Crystal  Space group  Method  Result
cubic NpSrCs<sub>2</sub>O<sub>6</sub>  #225  DFT-r2SCAN  site moments (O) 0.15 μB
rhombohedral ReCoF<sub>6</sub>  #148  r2SCAN+U  site moments (Co) 2.63 μB; site moments (Re) -1.47 μB; site moments (F) -0.04 μB
monoclinic UK<sub>3</sub>I<sub>2</sub>Br<sub>6</sub>  #12  r2SCAN+U  site moments (U) 1.34 μB; site moments (I) -0.04 μB
monoclinic NpPb<sub>2</sub>NaBr<sub>8</sub>  #10  r2SCAN+rVV10  site moments (Np) 3.76 μB
cubic Cr<sub>4</sub>MnCuSe<sub>8</sub>  #216  DFT-r2SCAN  site moments (Cu) -0.17 μB; site moments (Mn) 4.10 μB; site moments (Cr) 2.97 μB
lacunar spinel V<sub>4</sub>GaSe<sub>8</sub>  #216  DFT-r2SCAN  site moments (V) 1.28 μB
hexagonal Fe<sub>3</sub>CrSc<sub>2</sub>  #194  DFT-r2SCAN  site moments (Sc) -0.39 μB; site moments (Cr) -2.68 μB; site moments (Fe) 2.45 μB
triclinic Fe<sub>5</sub>VP<sub>6</sub>O<sub>24</sub>  #1  r2SCAN+U  site moments (V) 0.81 μB